DFT-LDA predicts that CaTlInBr4 [Cm, No. 8] (remark: doubtful: it relaxed to a cell whose proportions differ from the given one's by over 8%) has a volume of the conventional unit cell (14 atoms) of 409.4 Å³.
r2SCAN+U gives TlMn3O6 [C2/m, No. 12] a volume of the unit cell (Z = 4) of 549.6 Å³ and a volume per atom of 13.74 Å³.